Computed values

[r²SCAN+rVV10] orthorhombic Ca7Bi3O2 (space group Cmmm): average interband ε₂ between 800 and 2500 nm = 6.6
[r2SCAN] orthorhombic MgSi (space group Cmcm): average interband ε₂ between 800 and 2500 nm = 15
[r2SCAN] hexagonal Ba3Al5 (space group P6_3/mmc): average interband ε₂ between 800 and 2500 nm = 29
[r2SCAN] hexagonal Hf3O (space group P6_322): average interband ε₂ between 800 and 2500 nm = 27
[r2SCAN] tetragonal Hf2NbGa (space group P4/mmm): average interband ε₂ between 800 and 2500 nm = 27
[r2SCAN] orthorhombic Y2Pd2Si3 (space group Cmcm): average interband ε₂ between 800 and 2500 nm = 24
[r2SCAN] BaPdIn2Ge (space group I4mm): average interband ε₂ between 800 and 2500 nm = 16
[r²SCAN+rVV10] trigonal Y3AsTe2 (space group P-3m1): average interband ε₂ between 800 and 2500 nm = 5.5
[r2SCAN] tetragonal Pd9GaSb2 (space group P4/mmm): average interband ε₂ between 800 and 2500 nm = 39
[r2SCAN] Ba2Pt6SnSi (space group C2/m): average interband ε₂ between 800 and 2500 nm = 30
[r2SCAN] TiVAl2 (space group P4/mmm): average interband ε₂ between 800 and 2500 nm = 31
[r2SCAN] rhombohedral PrAu3Al7 (space group R-3c): average interband ε₂ between 800 and 2500 nm = 26
[r2SCAN] orthorhombic RuCuGa2 (space group Cmme): average interband ε₂ between 800 and 2500 nm = 26
[r2SCAN] orthorhombic Ba2Rh3Ir2B4 (space group Fmmm): average interband ε₂ between 800 and 2500 nm = 21
[r²SCAN+rVV10] hexagonal Ba2Ni (space group P6_3mc): average interband ε₂ between 800 and 2500 nm = 22
[r2SCAN] tetragonal SrRh2SiP (space group I4mm): average interband ε₂ between 800 and 2500 nm = 23
[r2SCAN] tetragonal ZrNb2Ga2 (space group P4/mbm): average interband ε₂ between 800 and 2500 nm = 25
[r2SCAN] orthorhombic Ir5Pt (space group Cmmm): average interband ε₂ between 800 and 2500 nm = 77
[r2SCAN] Ta4GaAl (space group P4/mcc): average interband ε₂ between 800 and 2500 nm = 28
[r2SCAN] orthorhombic ZrV2B4 (space group Immm): average interband ε₂ between 800 and 2500 nm = 42
[r2SCAN] hexagonal La3Rh2In4 (space group P-6): average interband ε₂ between 800 and 2500 nm = 31
[r2SCAN] orthorhombic Zr2TiRh5 (space group Pbam): average interband ε₂ between 800 and 2500 nm = 42
[r2SCAN] monoclinic Ti3Ru5P4 (space group Pm): average interband ε₂ between 800 and 2500 nm = 34
[r2SCAN] tetragonal Nb2MoCr (space group P4/mmm): average interband ε₂ between 800 and 2500 nm = 50